First-principles data

compound; symmetry; theory; result
Ca2SbF; P4/mmm; RPBE; "cell volume V 105.0 Å³; number of atoms in the cell 4"
Bi5Mn7O18; P-1; DFT (r2SCAN); "conventional cell volume 383.4 Å³; number of atoms in the cell 30; volume per atom 12.78 Å³"
CoIr3; Pm-3m; DFT (PBEsol); unit cell volume (4 atoms) 52.68 Å³
NdHgPO; R-3m; MACE-MPA-0 (machine-learned potential); unit cell volume (hexagonal axes, 24 atoms) 489.0 Å³
InGaAsSb; Pmm2; DFT (PBEsol); conventional cell volume (4 atoms) 113.6 Å³
GaAlP2; P-4m2; GFN1-xTB (tight binding); "conventional cell volume 87.69 Å³; number of formula units Z 1"
Ru3IrTe8; R-3; DFT (r2SCAN); "volume of the unit cell (hexagonal axes, 36 atoms) 802.8 Å³; volume per atom 22.30 Å³"
YNiZn4; F-43m; MACE-MPA-0 (machine-learned potential); unit cell volume (Z = 4) 379.8 Å³
P5N5Br10; P-1; r2SCAN+rVV10; "volume of the conventional unit cell (40 atoms) 1020 Å³; volume per atom 25.51 Å³"
BaPb3S2O10; Cm; SevenNet-l3i5 (machine-learned potential); volume of the unit cell (Z = 2) 552.9 Å³
NbAs; I41md; DFT (PBEsol); "unit cell volume 137.5 Å³; number of atoms in the cell 8"
Sc2Ru2Al; Immm; DFT (r2SCAN); "cell volume V 175.5 Å³; number of formula units Z 2"
SrPb4SeS4; Imm2; DFT (PBEsol); unit cell volume (Z = 2) 529.7 Å³
KPd3Si; Pm-3m; r2SCAN+rVV10; unit cell volume (Z = 1) 98.55 Å³
La2Pd6In; P-3m1; DFT (PBEsol); unit cell volume (Z = 1) 175.4 Å³
MgAgAs-type ScAuSn; -; DFT (r2SCAN); unit cell volume (12 atoms) 269.9 Å³
PdSc2O4; P21/c; DFT (r2SCAN); unit cell volume (Z = 4) 322.8 Å³
wurtzite gallium(III) phosphide; -; DFT (PBE); "conventional cell volume 83.36 Å³; number of formula units Z 2; volume per atom 20.84 Å³"
Cs2AgSbF6; Fm-3m; DFT (PBEsol); conventional cell volume (Z = 4) 780.9 Å³
TaNb2W2Mo; Cmmm; DFT (PBEsol); unit cell volume (Z = 2) 196.7 Å³
SrPb2SnTe4; P4/mmm; mBEEF; conventional cell volume (Z = 1) 280.1 Å³
Gd3Ga5O12 garnet; -; DFT (r2SCAN); unit cell volume (Z = 8) 1901 Å³
lithium hydroxide; P4/nmm; vdW-DF-cx; "volume of the conventional unit cell 55.02 Å³; number of atoms in the cell 6"
Na2Li4GeSbS2; I-4m2; vdW-DF3-opt2; "volume of the conventional unit cell 379.2 Å³; number of atoms in the cell 20; volume per atom 18.96 Å³"